Calculated properties

According to HSE, barium substituting for aluminum in non-crystalline Al₂₅Hf₁₂.₅O₆₂.₅ (remark: this method missed its lab check; a learned potential made the glass) has a σ[ε_vert(0→-1) − E_VBM] over sites of 0.35 eV.